compound; space group; functional; remark; net moment [μB/formula unit]
Rb₆Ni₅O₉(O₂); P1̄, no. 2; r2SCAN+U; the magnetic order is undecided; 4.00
Sc₃Ti₂GaCo₆ intermetallic; Immm, no. 71; vdW-DF-C09; another spin order may be lower; 1.36